| formula | space group | functional | result |
|---|---|---|---|
| orthorhombic Ga5N2Sb3 | Imm2, #44 | SOGGA | cell volume (20 atoms) 365.3 Å³ |
| alpha-Sn | Fd-3m | r2SCAN+SOC | unit cell volume 283.0 Å³; number of atoms in the cell 8 |
| rhombohedral In5P2AsSb2 | R3m, #160 | DFT-r2SCAN | unit cell volume (hexagonal axes) 898.3 Å³; number of formula units Z 3 |
| Ta4W5 | P-3m1 | r2SCAN+SOC | unit-cell volume 150.1 Å³; number of atoms in the cell 9 |
| monoclinic AuSn2 | C2/c, #15 | HSE03 | unit cell volume 286.0 Å³; number of formula units Z 4; volume per atom 23.83 Å³ |
| orthorhombic Ti4Ru3Al | Pmmm, #47 | r2SCAN+D3(BJ)-ATM+SOC | volume of the conventional unit cell (8 atoms) 117.0 Å³ |
| monoclinic SrMg3Hf2Zr2Sb8 | C2/m, #12 | DFT-r2SCAN | cell volume V (Z = 2) 863.0 Å³; volume per atom 26.97 Å³ |
| monoclinic Nb2Se3 | P2_1/m, #11 | PET-OMAD-S (machine-learned potential) | cell volume 196.4 Å³; number of atoms in the cell 10 |
| orthorhombic Nb2Co3Ag | Ama2, #40 | DFT-r2SCAN | volume of the unit cell 332.3 Å³; number of formula units Z 4 |
| Au2Bi3 | P63/mmc | r2SCAN+rVV10 | volume of the conventional unit cell (Z = 2) 269.9 Å³ |
| triclinic La2AgPdO6 | P-1, #2 | DFT-r2SCAN | conventional cell volume (Z = 2) 269.6 Å³ |
| dolomite-type MgSn(BO3)2 | - | DFT-r2SCAN | volume of the conventional unit cell (hexagonal axes, 30 atoms) 287.4 Å³ |
| LuSnO | P4/nmm | DFT-HSE06 | volume of the conventional unit cell 116.3 Å³; number of formula units Z 2 |
| tetragonal HoPd2Ge2 | I4/mmm, #139 | DFT-r2SCAN | unit cell volume (Z = 2) 179.9 Å³ |
| orthorhombic LiCe2O3H | Immm, #71 | SevenNet-0 (machine-learned potential) | unit cell volume (14 atoms) 164.2 Å³ |
| orthorhombic MgCr2B6 | Immm, #71 | DFT-r2SCAN | unit cell volume 158.9 Å³; number of atoms in the cell 18 |